Computed values

Compound; Symmetry; System; Functional; Result
IrHfGe; P-62m; -; DFT-r2SCAN; "absolute value of the nuclear quadrupole coupling constant of germanium 13.0 MHz; position of the highest-frequency peak in the germanium NQR spectrum 2.17 MHz"
Ir5Nb2Ti; Pbam; -; DFT-r2SCAN; "absolute value of the nuclear quadrupole coupling constant of niobium 12.8 MHz; position of the highest-frequency peak in the niobium NQR spectrum 2.07 MHz"
Sr2Ir2Zn; Immm; -; DFT-r2SCAN; net spin moment 0.14 Bohr magnetons per atom
Ni2ZrMgSb2; I-42d; evaluated at temperature T = 600 K; DFT-r2SCAN; "frequency ω at which the normalized cumulative κ_L reaches 50% 68 1/cm; frequency ω at which the normalized cumulative κ_L reaches 90% 138 1/cm"
C11H14N2O4; P-1; -; r2SCAN+rVV10 shifted to the HSE06 gap; "refractive index at 43° from [001] at a wavelength of 589 nm 1.51; real part of the refractive index at 589 nm with the electric field 41° off the b axis 1.92; RI at 589 nm (vibration direction 38° from a) 2.25"
Sr3GeO5; P4/ncc; As_{Ge} center; r2SCAN with HSE06 band edges; "ZPL energy for hole capture by the -1 charge state 2.82 eV; Franck–Condon shift for hole capture at charge -1 1.31 eV; ⟨ħω⟩ (h⁺ capture, initial q = -1) 49 meV; lower bound on the electron–phonon coupling strength (Huang–Rhys S) for hole capture at defect charge -1 26.9; classical barrier ΔE_b for non-radiative hole capture in the -1 charge state 0.43 eV; vertical emission energy for radiative hole capture by the -1 state 1.51 eV"
CuRu3Y2; R-3m; -; DFT-r2SCAN; net spin moment 0.00 Bohr magnetons per atom
Pd3Si4; R-3m; -; DFT-r2SCAN; "crystal density 6.499 g/cm3; average distance from each atom to its closest neighbor 2.481 Å; unit-cell edge length a 3.799 Å; lattice constant c 26.48 Å; average Si-site bond length (first coordination sphere) 2.530 Å"